Simulation summary

## CdMnO2 [No. 166]
SevenNet-l3i5 (machine-learned potential) results
conventional cell volume (hexagonal axes, Z = 3): 150.1 Å³